Calculations on a (001) slab of K2IrO4 (space group #12) (17.4 Å thick film) with DFT-LDA (remark: doubtful: it includes the strain energy of another functional's geometry) yield a specific surface energy of 0.52 J m-2.
With r2SCAN meta-GGA, we obtain for CaAgSi (space group #187) a mean atoms-in-molecules (AIM) basin volume for Ca of 13.6 Å^3, a mean atoms-in-molecules (AIM) basin volume for Ag of 24.8 Å^3 and a mean atoms-in-molecules (AIM) basin volume for Si of 24.8 Å^3.
With r²SCAN+rVV10, we obtain for RbBeSbTe3 (space group #11) a V_zz(Rb) of -1.93 ×10²¹ V/m², a Rb quadrupolar asymmetry parameter η_Q of 0.77, a Rb quadrupolar coupling constant C_Q (absolute value) of 6.23 MHz, a highest NQR transition frequency for Rb of 3.41 MHz, a V_zz(Be) of -0.102 ×10²¹ V/m² and a Be quadrupolar asymmetry parameter η_Q of 0.50.
Calculations on BaMg2PtIn (space group #107) with r2SCAN meta-GGA yield a DOS(E_F) of 0.68 per eV per atom.
With r²SCAN shifted to the HSE06 gap, we obtain for TbTmAg2O4 (space group #164) a static refractive index n(0) of 2.07, an ion-clamped dielectric constant of 4.29, a RI at 589 nm of 2.14, a Δn (long-wavelength limit) of 0.071, a birefringence Δn at 589 nm of 0.092 and an Abbe no. of 21.
With r²SCAN+rVV10, we obtain for vacancy-ordered double perovskite cesium hexachloroplatinate an average electron effective mass of 0.87 m0.
With r2SCAN meta-GGA, we obtain for Pt3Cu2Ag (space group P-3m1) an optical reflectivity R at 450 nm of 58 %, an optical reflectivity R at 550 nm of 62 %, an optical reflectivity R at 633 nm of 66 % and an optical reflectivity R at 650 nm of 67 %.
With r²SCAN+rVV10, we obtain for an In(001) (I4/mmm)/HgCdTe2(001) (P-4m2) [zincblende (100)] stack a shortest interfacial contact distance of 2.91 angstrom and an interface dipole of -0.547 eV.
Calculations on C18H17NO4 (space group #4) with r²SCAN+rVV10 shifted to the HSE06 gap yield a photon energy at which the direct absorption coefficient reaches 1 μm⁻¹ of 3.41 eV, a calculated optical absorption onset relative to E_g of 0.17 eV, a photon energy at which the direct absorption coefficient reaches 10 μm⁻¹ of 3.41 eV, an absorption coefficient at 589 nm from direct transitions of 0.00 per μm and an ideal solar cell efficiency for a 0.5 μm thick absorber with direct absorption only of 1.0 %.
Calculations on RbHgF2Br (space group #11) with DFT (PBEsol) (remark: without LO-TO splitting) yield a highest phonon wavenumber at q = 0 (without LO–TO splitting) of 403 cm⁻¹.
With r²SCAN with HSE06 band edges, we obtain for hydrogen substituting for nitrogen (H_N) in sinoite (disilicon dinitride oxide) (remark: further charges may be stable) a trap level E_t − E_v (2+/0) of 1.99 eV, a trap depth E_c − E_t (2+/0) of 4.62 eV, a trap level E_t − E_v (0/2-) of 5.00 eV and a trap depth E_c − E_t (0/2-) of 1.60 eV.
Calculations on Sc3MgN (space group #221) with r2SCAN meta-GGA yield a volumetric mass density of 3.13 g/cm³, an energy relative to the most stable decomposition products of -4 meV/atom, a cohesive energy of 4.62 eV per atom and a density of states at the Fermi level of 0.77 per eV per atom.
With r²SCAN+rVV10 shifted to the HSE06 gap, we obtain for CsCrNpS4 (space group #2) a refractive index at 589 nm for light polarized at 17° to a of 1.62, a real part of the refractive index at 589 nm with the electric field 17° off the b axis of 2.39 and a n(589 nm) at 6° from c of 2.44.
Calculations on C12H12CdO6 (space group #15) with r²SCAN+rVV10 yield a calculated minimum direct band gap of 2.46 eV.
With r²SCAN+U+rVV10, we obtain for CoSbO2Br (space group #11) a magnetic moment per atom of 0.00 Bohr magnetons per atom.
Calculations on AgCu2Al4 (space group #166) (P = 8 GPa) with r2SCAN meta-GGA yield a density of states N(E) averaged over approximately E_F ± 0.2 eV of 0.254 states/eV per atom.